crystal & symmetry & functional & result \\
\hline
rhombohedral Ra₄ScWReO₁₂ & R3m & r2SCAN & electron density of states mass 7.8 m_e; effective density of conduction states at 300 K 5.5e+20 per cm³; distance to the next conduction band 0.24 eV; hole mass 5.3 m_e; hole density of states mass 15 m_e; effective density of valence states at 300 K 1.5e+21 per cm³ \\
triclinic RbHg₂FeF₈ & P1̄ & r2SCAN+U & electron density of states mass 0.73 m_e; effective density of conduction states at 300 K 1.6e+19 per cm³; distance to the next conduction band of its spin 0.44 eV; hole mass 2.4 m_e; hole density of states mass 4.8 m_e; effective density of valence states at 300 K 2.7e+20 per cm³ \\
trigonal CsAcMo₂O₈ & P3̄m1 & r2SCAN & electron density of states mass 3.3 m_e; effective density of conduction states at 300 K 1.5e+20 per cm³; distance to the next conduction band 0.00 eV; hole mass 8.0 m_e; hole density of states mass 16 m_e; effective density of valence states at 300 K 1.6e+21 per cm³ \\
LaAcO2Te & I4mm & r2SCAN & electron density of states mass 0.75 m_e; effective density of conduction states at 300 K 1.6e+19 per cm³; distance to the next conduction band 0.24 eV; hole mass 0.61 m_e; hole density of states mass 3.7 m_e; effective density of valence states at 300 K 1.8e+20 per cm³ \\